First-principles data

Compound & Space group & Method & Powder d$_{eff}$ [pm/V] & d$_{max}$ for E(2ω) ∥ E(ω) [pm/V] & Miller's ratio [pm/V] \\
\hline
In$_{2}$Se$_{3}$ & Cc, #9 & r²SCAN & 55.7 & 103 & 0.257 \\
Ru$_{2}$AsP$_{3}$ & Pm, #6 & r²SCAN & 39.4 & 72.6 & 0.008 \\